DFT results

Task: estimate the PET-OMAD-S (machine-learned potential) result for TaVO₅ (Pm).
Answer: unit cell volume (Z = 1) 86.57 Å³

Task: estimate the r²SCAN result for Pd5CuAs (P4/mmm).
Answer: volume of the conventional unit cell (7 atoms) 106.4 Å³

Task: estimate the r²SCAN result for Rb₂Si₄O₉ (P-1).
Answer: unit cell volume (30 atoms) 504.3 Å³

Q: What does SevenNet-0 (machine-learned potential) give for Pb2HfZrO6 (I4/m)?
A: The unit cell volume (20 atoms) is 287.9 Å³ and the volume per atom is 14.40 Å³.

Task: estimate the r²SCAN result for CsCl-type AgCd.
Answer: cell volume 37.40 Å³, number of atoms in the cell 2 and volume per atom 18.70 Å³

Task: estimate the HSE06 result for Ti₃Fe₅RuSi₃ (Imm2).
Answer: conventional cell volume 275.8 Å³ and number of atoms in the cell 24

Task: estimate the r²SCAN result for Mn2IrB2 (Cmmm).
Answer: cell volume V 99.20 Å³, number of formula units Z 2 and volume per atom 9.920 Å³

Q: What does PBEsol+D3(BJ) give for Ba₂MgH₆ (Fm-3m)?
A: The cell volume V (Z = 4) is 482.5 Å³ and the volume per atom is 13.40 Å³.

Q: What does r²SCAN give for ErNi₃Al₉ (R32)?
A: The unit cell volume (hexagonal axes, Z = 6) is 1230 Å³.

Q: What does MACE-MPA-0 (machine-learned potential) give for CrWN₂ (P-6m2)?
A: The volume of the conventional unit cell (4 atoms) is 37.37 Å³.

Task: estimate the PET-MAD-S 1.6 (machine-learned potential) result for Sc₃GaAl₂N₆ (Amm2).
Answer: volume of the conventional unit cell (24 atoms) 284.0 Å³

Task: estimate the r2SCAN+D3(BJ) result for AgNCO (Cmcm).
Answer: conventional cell volume (Z = 4) 231.3 Å³ and volume per atom 14.46 Å³

Q: What does r²SCAN give for HfTaN2 (Pbcm)?
A: The cell volume V (16 atoms) is 177.0 Å³.

Q: What does PET-OMat-S (machine-learned potential) give for Cd₄La₃YPd₈ (R-3m)?
A: The unit cell volume (hexagonal axes) is 1050 Å³ and the number of formula units Z is 3.

Q: What does r²SCAN give for Li3TaO4 (C2/m)?
A: The conventional cell volume (Z = 2) is 149.1 Å³.

Task: estimate the r²SCAN result for Sn6S5Se (C2/m).
Answer: volume of the conventional unit cell (24 atoms) 601.1 Å³